First-principles data

With Boltzmann equation in PET-MAD, on a structure that the potential relaxed and DFT didn't, we obtain for rhombohedral KAg3Sn4Si6As12 in R3m (temperature: 300) an orientationally averaged κ_ph at T = 300 K from the BTE with MLIP force constants of 1.49 W/mK, a highest principal lattice thermal conductivity at 300 K from the Peierls–Boltzmann equation with a machine-learned force field of 1.51 W/mK, a min. principal κ_L (300 K, BTE, MLIP) of 1.45 W/mK, a κ_ph anisotropy ratio (max/min, 300 K, MLFF + BTE) of 1.04, an isotropic average of κ_l at 300 K in the absence of isotopic disorder (MLFF-based Boltzmann transport calculation) of 1.51 W/mK and a phonon ⟨Γ/ω⟩ at 300 K (MLIP, BTE) of 1.28 %. With Boltzmann equation in PET-MAD, on a structure that the potential relaxed and DFT didn't, we obtain for cubic Zn2W3O8 in P2_13 (temperature: 300, grain: 50) an orientationally averaged κ_ph at T = 300 K from the BTE with MLIP force constants of 6.55 W/mK, a highest principal lattice thermal conductivity at 300 K from the Peierls–Boltzmann equation with a machine-learned force field of 6.55 W/mK, a min. principal κ_L (300 K, BTE, MLIP) of 6.55 W/mK, a κ_ph anisotropy ratio (max/min, 300 K, MLFF + BTE) of 1.00, an isotropic average of κ_l at 300 K in the absence of isotopic disorder (MLFF-based Boltzmann transport calculation) of 6.59 W/mK and a phonon ⟨Γ/ω⟩ at 300 K (MLIP, BTE) of 1.20 %. With Boltzmann equation in PET-MAD, on a structure that the potential relaxed and DFT didn't, we obtain for tetragonal BeSnN2 in I-42d (temperature: 300) an orientationally averaged κ_ph at T = 300 K from the BTE with MLIP force constants of 24.41 W/mK, a highest principal lattice thermal conductivity at 300 K from the Peierls–Boltzmann equation with a machine-learned force field of 25.32 W/mK, a min. principal κ_L (300 K, BTE, MLIP) of 22.59 W/mK, a κ_ph anisotropy ratio (max/min, 300 K, MLFF + BTE) of 1.12, an isotropic average of κ_l at 300 K in the absence of isotopic disorder (MLFF-based Boltzmann transport calculation) of 27.01 W/mK and a phonon ⟨Γ/ω⟩ at 300 K (MLIP, BTE) of 0.49 %. With Boltzmann equation in PET-MAD, on a structure that the potential relaxed and DFT didn't, we obtain for orthorhombic CuAlTeSe in Pmm2 (temperature: 300) an orientationally averaged κ_ph at T = 300 K from the BTE with MLIP force constants of 9.37 W/mK, a highest principal lattice thermal conductivity at 300 K from the Peierls–Boltzmann equation with a machine-learned force field of 10.59 W/mK, a min. principal κ_L (300 K, BTE, MLIP) of 7.41 W/mK, a κ_ph anisotropy ratio (max/min, 300 K, MLFF + BTE) of 1.43, an isotropic average of κ_l at 300 K in the absence of isotopic disorder (MLFF-based Boltzmann transport calculation) of 9.59 W/mK and a phonon ⟨Γ/ω⟩ at 300 K (MLIP, BTE) of 1.30 %.